1. intermetallic PdAuZn4 (C2/m, no. 12): r²SCAN Vzz(Pd) 1.31 ×10²¹ V/m², Pd quadrupolar asymmetry parameter ηQ 0.83, Pd quadrupolar coupling constant CQ (absolute value) 20.8 MHz, highest NQR transition frequency for Pd 5.66 MHz, Vzz(Zn) 4.73 ×10²¹ V/m², Zn quadrupolar asymmetry parameter ηQ 0.28